Calculated properties

Q: What does r2SCAN meta-GGA give for F6 Mg1 Ru1 in R-3?
A: The square root of the per-axis mean-square displacement (MSD) of Mg at 298 K is 0.094 angstrom, the square root of the per-axis mean-square displacement (MSD) of Ru at 298 K is 0.081 angstrom and the square root of the per-axis mean-square displacement (MSD) of F at 298 K is 0.116 angstrom.

Task: estimate the r2SCAN+rVV10 result for Ba4ZrSe6 in R-3c.
Answer: square root of the per-axis mean-square displacement (MSD) of Ba at 298 K 0.109 angstrom, square root of the per-axis mean-square displacement (MSD) of Zr at 298 K 0.092 angstrom and square root of the per-axis mean-square displacement (MSD) of Se at 298 K 0.103 angstrom